First-principles data

| formula | symmetry | system | theory | conduction-band effective mass [m_0] |
|---|---|---|---|---|
| Ga2SeS | #160 | +2% biaxial strain in the (0001) plane, other dimensions held | r2SCAN+D4 | 0.18 |
| SmMo2SbO9 | #15 | - | r2SCAN meta-GGA | 2.90 |
| Ag2In2TeS3 | #5 | - | r2SCAN+rVV10 | 0.12 |
| Sc2GaAlN4 (scandium gallium aluminum nitride) | #82 | - | DFT-LDA | 1.81 |
| Ca3In3Si2TaO14 | #150 | - | DFT (PBEsol) | 0.48 |
| cubic zirconium vanadate | #205 | - | r2SCAN meta-GGA | 0.99 |
| YGaO3 (yttrium gallium oxide) | #167 | - | WC | 0.51 |
| ReS2O9Cl | #2 | - | r2SCAN+rVV10 | 20.00 |
| Cs3Li2UBr9 (cesium lithium uranium bromide) | #164 | - | r2SCAN+U | 8.30 |
| HfSnGe2O8 | #12 | - | DFT (PBEsol) | 0.28 |
| RbCu3O2 | P-3m1 | - | TASK | 1.87 |
| Rb3DyV2O8 | P-3m1 | - | r2SCAN meta-GGA | 1.60 |
| MgPb3S2Se2 | #160 | - | DFT (PBEsol) | 0.24 |
| Cs4CaMn3F12 (cesium calcium manganese fluoride) | #229 | - | r2SCAN+U | 0.48 |
| LiTaSe2 (lithium tantalum selenide) | #187 | - | r2SCAN meta-GGA | 0.58 |
| ScCl3·6H2O | #14 | - | r2SCAN+rVV10 | 50.00 |